Simulation summary

BaGaBO3F2 (P6_3/m, No. 176), point defect V_Ba
functional: HSE
charge-state transition level (2+/1+) referenced to the VBM: 0.51 eV
charge-state transition level (2+/1+) under the CBM: 6.71 eV
charge-state transition level (1+/2-) referenced to the VBM: 1.28 eV
charge-state transition level (1+/2-) under the CBM: 5.93 eV

CdCuAgSiS4 (I-4, No. 82), point defect V_Si
functional: r²SCAN with HSE06 band edges
number of unpaired electrons (q = +2): 0.00
number of unpaired electrons (q = -1): 1
number of unpaired electrons (q = -3): 1

crystalline Ta3AlN4 on amorphous ZrO2 with 2 O/nm² between them
functional: r²SCAN
remark: a learned potential made the glass; this method failed its lab check
WF_eff: 4.234 eV

RhRuSr2Si2 (P-4m2, No. 115)
functional: r²SCAN
electric field gradient Vzz at Sr: -2.89 ×10²¹ V/m²
ηQ(Sr): 0.21
magnitude of the Sr quadrupole coupling constant: 21.3 MHz
highest pure quadrupole resonance frequency of strontium: 3.53 MHz
electric field gradient Vzz at Ru: 4.62 ×10²¹ V/m²
ηQ(Ru): 0.00

ZrHfGe2Sb2 (P4mm, No. 99)
functional: r²SCAN
DOS at EF with SOC: 0.33 per eV per atom

NbAmNa5P4 (Cc, No. 9)
functional: r²SCAN
Am 6d orbital occupancy per atom: 1.9
Am 5f orbital occupancy per atom: 6.8
occupied Am 5f band center relative to the valence band maximum: -0.31 eV
Nb 4d orbital occupancy per atom: 4.1
P 3p orbital occupancy per atom: 4.2
occupied P 3p band center relative to the valence band maximum: -2.44 eV

V4MgSe8 (C2/m, No. 12)
functional: r²SCAN
volume: 21 Å^3/atom

Ca3MgTe4 (P4/mmm), (111) surface, ending in half a plane of MgTe over CaTe, from the bulk band edges
functional: r²SCAN+rVV10
surface electron affinity χ: 3.0 eV

Sr2MnRh2 (Immm)
functional: r²SCAN
C11: 108 GPa
C12: 60.9 GPa
C13: 35.6 GPa
C22: 94.2 GPa
C23: 38.0 GPa
C33: 96.6 GPa

AuZn(111)/BaAgP(0001) stack
functional: r²SCAN+rVV10 with HSE06 band edges
remark: this method failed a lab check: a barrier's change between two metals on one substrate
n-type Schottky barrier: 0.940 eV
p-type Schottky barrier: -0.205 eV

Ba2ZnGe2O7 (P-421m), at 300 K
functional: r²SCAN
frequency at 50% cumulative lattice thermal conductivity: 38 cm^-1
frequency at 90% cumulative lattice thermal conductivity: 190 cm^-1

BaB3C2N (Pmma, No. 51)
functional: r²SCAN
G-modulus: 56 GPa
Young's modulus (Y): 145 GPa

Ba2YGaTe5 (Cmc21), Ba on Y's site
functional: HSE
remark: further charges may be stable
charge-state transition level (0/1-) referenced to the VBM: 0.04 eV
charge-state transition level (0/1-) under the CBM: 1.04 eV

Cs4AuI2Cl (P2/m)
functional: GGA-PBEsol
Voigt–Reuss–Hill shear modulus: 4.97 GPa
Hill-averaged Young's modulus: 12.93 GPa
highest phonon frequency at q = 0 for the cell used in the calculation: 95.10 cm^-1
Poisson's ratio (Voigt–Reuss–Hill average): 0.300
polycrystalline longitudinal elastic wave velocity vl: 2.009 km/s
polycrystalline shear wave velocity: 1.073 km/s

BiV2O6 (P-1)
functional: r²SCAN+U
incompressibility: 125 GPa

TaTi3 (Pmm2, No. 25)
functional: r²SCAN
resistivity × MFP, worst axis: 13.6 ×10⁻¹⁶ Ω m²
degree of transport spin polarisation: 6 %

LaCa2Ba (R3m, No. 160)
functional: r²SCAN
abs. cross section per particle volume (small sphere in water, 400–700 nm): 35 μm²/μm³
abs. cross section per particle volume (small sphere in water, 700–1350 nm): 6.3 μm²/μm³

Ru2Ni (C2/c, No. 15)
functional: r²SCAN
mean Bader charge on nickel atoms: 0.03 e
mean Bader charge on ruthenium atoms: -0.01 e

Ga5AgTe8 (C2, No. 5), hole carriers
functional: HSE06 with spin–orbit coupling
thermoelectric power at 600 K and a carrier density of 1e+18 cm⁻³: 528 μV K⁻¹
thermoelectric power at 600 K and a carrier density of 1e+19 cm⁻³: 352 μV K⁻¹
thermoelectric power at 600 K and a carrier density of 1e+20 cm⁻³: 190 μV K⁻¹
thermoelectric power at 600 K and a carrier density of 1e+21 cm⁻³: 58 μV K⁻¹

MnPbRbBr5 (C2/c, No. 15)
functional: r²SCAN+U+rVV10
effective hole mass along a direction tilted 3° from the c axis: 0.68 m_e
hole eff. mass (b direction): 8.7 m_e
hole mass 3° off the bc-plane normal: 11 m_e

In4AuLa (Cmcm, No. 63)
functional: r²SCAN
incompressibility: 65 GPa

LiNiOF2 (P21/c)
functional: HSE
calculated bandgap: 4.8 eV

AgGeSbO5 (C2/c, No. 15), point defect Sb_Ge
functional: DD-RSH-CAM
charge-state transition level (1+/1-) referenced to the VBM: 3.40 eV
charge-state transition level (1+/1-) under the CBM: 0.34 eV

copper(II) carbodiimide (Cmcm, No. 63)
functional: r²SCAN
convex hull distance ΔE_hull: 303 meV atom⁻¹
cohesion energy: 4.98 eV/atom
density: 3.92 g/cm³

TiGeO4 (Cmmm, No. 65), point defect V_Ge, in the growth that favours it most
functional: r²SCAN with HSE06 band edges
formation energy at the VBM for charge state +2: 6.08 eV
formation energy at the VBM for charge state +1: 5.93 eV
formation energy at the VBM for charge state -1: 8.38 eV
formation energy at the VBM for charge state -4: 10.76 eV

VKS2 (R3m, No. 160)
functional: GGA-PBEsol
volume: 20 Å^3/atom

OsNiAcO6 (P312, No. 149)
functional: r²SCAN+U shifted to the HSE06 gap
refractive index perpendicular to the c axis at 589 nm: 2.74
refractive index at 589 nm for light polarized along c: 2.95

CuZrSiAs (P4/nmm, No. 129), electrons as charge carriers
functional: HSE06 with spin–orbit coupling
thermoelectric power at 600 K and a carrier density of 1e+18 cm⁻³: -13 μV K⁻¹
thermoelectric power at 600 K and a carrier density of 1e+19 cm⁻³: -13 μV K⁻¹
thermoelectric power at 600 K and a carrier density of 1e+21 cm⁻³: -7 μV K⁻¹

CaScS2F (P4/nmm), at 600 K
functional: r²SCAN
phonon thermal conductivity (κph): 3.3 W/m-K
κ_lat without phonon-isotope scattering: 3.3 W/m-K
lattice contribution to the thermal conductivity with 100 nm grains: 2.8 W/m-K
thermal diffusivity due to phonons: 1.5 mm²/s
volumetric specific heat at constant volume: 2.17 MJ/(m³ K)
heat-capacity-weighted anharmonic phonon linewidth as a percentage of frequency: 4.3

Pt4CaB (P6/mmm, No. 191)
functional: r²SCAN
distance between the nearest platinum and boron atoms: 2.17 Å
Pt–Pt nearest-neighbor distance: 2.73 Å
distance between the nearest calcium and platinum atoms: 3.11 Å

AgNaTe (Cmme, No. 67)
functional: PET-MAD-S 1.6+D3(BJ) (machine-learned potential)
frequency of the lowest Γ-point optical mode (negative values denote imaginary frequencies): 31.63 cm^-1

Hf2GaAs3 (P-4m2)
functional: r²SCAN
plasma frequency ωp: 4.20 eV
rms electron group velocity at EF: 6.65 ×10⁵ m/s
product of resistivity and mean free path: 19.8 ×10⁻¹⁶ Ω m²
lowest plasma frequency ωp: 2.33 eV
Drude plasma energy (maximum over directions): 4.87 eV
resistivity scaling figure of merit ρλ for the best axis: 14.9 ×10⁻¹⁶ Ω m²